Within rVV10, Ba4AgAs (space group P2/m) is found to have a unit cell volume of 301.6 Å³ and a number of atoms in the cell of 6. Within AM05, Mg3Ir2Cu (space group Cmmm) is found to have a unit cell volume (Z = 2) of 176.3 Å³. Cs2Nb2O5S (space group P-1) was studied in r2SCAN+rVV10, where its unit cell volume equals 418.2 Å³ and its number of atoms in the cell equals 20. perovskite samarium chromite was studied in HSE06+D3, where its unit cell volume (Z = 4) equals 219.6 Å³. Within DFT-r2SCAN, Ti2SnO6 (space group C2/c) is found to have a unit cell volume (36 atoms) of 400.3 Å³. AgNa2VSe4 (space group I-42m) was studied in DFT-HSE06, where its unit cell volume (16 atoms) equals 404.7 Å³. Mo4N3 (space group I4/mmm) was studied in r2SCAN+SOC, where its unit cell volume (14 atoms) equals 153.4 Å³. Within DFT-r2SCAN, Sn2Se (space group P63/mmc) is found to have a unit cell volume of 159.2 Å³ and a number of atoms in the cell of 6. Ca2MgTe2S (space group Immm) was studied in DFT-r2SCAN, where its unit cell volume (12 atoms) equals 332.0 Å³. Within DFT-r2SCAN, LiScSi2O6 (space group C2/c) is found to have a unit cell volume of 441.6 Å³ and a number of atoms in the cell of 40. Within MS-B86bl, AsGa3N4 (space group Pmm2) is found to have a unit cell volume of 100.5 Å³ and a number of formula units Z of 1. Within DFT-r2SCAN, SrIrCuZn (space group R3m) is found to have a unit cell volume (hexagonal axes, Z = 3) of 254.7 Å³. Ti2BTe (space group R-3m) was studied in DFT (LDA), where its unit cell volume (hexagonal axes, Z = 3) equals 185.2 Å³ and its volume per atom equals 15.44 Å³. Within DFT-r2SCAN, Cu8Ge3 (space group C2/m) is found to have a unit cell volume of 276.5 Å³, a number of atoms in the cell of 22 and a volume per atom of 12.57 Å³. Within PET-OMat-S (machine-learned potential), Sc2AlGaN4 (space group Pmmm) is found to have a unit cell volume (8 atoms) of 84.07 Å³. Within r2SCAN-L, CaCuSn (space group P4/nmm) is found to have a unit cell volume of 139.9 Å³ and a number of atoms in the cell of 6. Within PET-MAD-S 1.6 (machine-learned potential), Ge2N2O (space group Cmc21) is found to have a unit cell volume of 275.1 Å³ and a number of formula units Z of 4. Cs5Ga2Al3Te10 (space group I4/mcm) was studied in r2SCAN+rVV10, where its unit cell volume equals 2921 Å³ and its number of formula units Z equals 4. Pb2MoWO8 (space group I-4) was studied in DFT-PBE, where its unit cell volume equals 375.1 Å³ and its number of formula units Z equals 2. Within DFT (LDA), Ca3PdAl3Ge2 (space group P-62m) is found to have a unit cell volume of 174.5 Å³ and a number of atoms in the cell of 9. Co3NiS6 (space group R-3) was studied in DFT-r2SCAN, where its unit cell volume (hexagonal axes) equals 442.1 Å³ and its number of atoms in the cell equals 30. Within MS1, Ba2S3 (space group Cmc21) is found to have a unit cell volume (20 atoms) of 611.4 Å³. Within DFT-r2SCAN, K2ZrI4Br2 (space group I4/m) is found to have a unit cell volume (18 atoms) of 726.6 Å³ and a volume per atom of 40.37 Å³. Within DFT-r2SCAN, Cd3HgTe4 (space group R3m) is found to have a unit cell volume (hexagonal axes, 24 atoms) of 847.5 Å³.